LaCoNiAs2 (space group I-4m2, tetragonal); r2SCAN, quasi-harmonic to first order, at constant pressure, with the electrons' part, if any; heat capacity at constant pressure at 300 K by r2SCAN 121.5 J/(mol K)
beryllium silicon nitride (BeSiN2) (space group P-4m2, tetragonal); r2SCAN, quasi-harmonic to first order, at constant pressure, with the electrons' part, if any; heat capacity at constant pressure at 300 K by r2SCAN 50.4 J/(mol K)